DFT results

Formula & Symmetry & Method & 400–700 nm absorption cross section per volume of a sphere in water in the small-particle limit [μm²/μm³] & 700–1350 nm absorption cross section per volume of a sphere in water in the small-particle limit [μm²/μm³] \\
\hline
Al$_{2}$InMg$_{9}$ & P4/mmm & r²SCAN & 6.5 & 1.5 \\
GaY$_{4}$TeSe$_{2}$ & P2/m & r2SCAN+rVV10 & 22 & 10 \\
Zn$_{8}$Cu$_{3}$Pt$_{2}$ & C2/m & r²SCAN & 21 & 3.2 \\
Au$_{6}$Ba$_{5}$ & Cmmm & r²SCAN & 30 & 9.2 \\
ordered PdIn$_{0.5}$Al$_{0.5}$ & P2$_{1}$ & r²SCAN & 17 & 5.5 \\
Fe$_{2}$ScB$_{2}$C & I4/mmm & r²SCAN & 17 & 5.0 \\
Ca3Mg4Ag4 & Immm & r²SCAN & 25 & 2.3 \\
PdIr$_{2}$Nb$_{3}$ & P4/mmm & r²SCAN & 11 & 4.6 \\
Zn$_{5}$Ba$_{2}$Ge$_{3}$ & Ibam & r²SCAN & 13 & 6.4 \\
InMgSr$_{2}$ & P4/mmm & r²SCAN & 30 & 8.2 \\
ordered YMg$_{0.5}$Zn$_{1.5}$ & P-3m1 & r²SCAN & 15 & 6.6 \\
BiHgAs & P3m1 & r2SCAN+rVV10 & 8.6 & 3.1 \\
GaFe$_{4}$V & Cmmm & r²SCAN & 10 & 4.5 \\
AuBa$_{3}$N & P2$_{1}$/m & r2SCAN+rVV10 & 29 & 14 \\
Mg3ZrCu4 & R-3m & r²SCAN & 21 & 4.4 \\
Y3Mg3Rh2Pt & P-62m & r²SCAN & 18 & 4.7 \\